Simulation summary

SrAlGeF (space group P3m1), temperature: 300
functional: r2SCAN
lattice thermal conductivity κ$_L$ in the c direction at 300 K from the phonon BTE with the r2SCAN functional: 4.12 W/m·K
κ$_L$(isotopically pure)/κ$_L$(natural) − 1 (r2SCAN, 300 K): 0.94 %